Simulation summary

AMSET without the carriers' screening of phonons (r²SCAN's bands fitted to HSE06's, with spin-orbit coupling) gives Pb2Bi2Te4Se (space group P-3m1) a fraction of electron scattering due to polar phonons in the pure crystal at 600 K of 92 %, a ratio of the maximum n-type power factor along the best axis to the worst-axis power factor at the same carrier concentration (AMSET, 600 K) of 1.5, an AMSET power factor at 600 K and optimal electron doping along the most favourable axis of 31.5 μW/(cm K²), an AMSET n-type conductivity at 600 K for n = 10¹⁹ cm⁻³ of 119 S/cm and an electron mobility at n = 10¹⁹ cm⁻³ and 600 K (AMSET) of 67 cm2/V·s.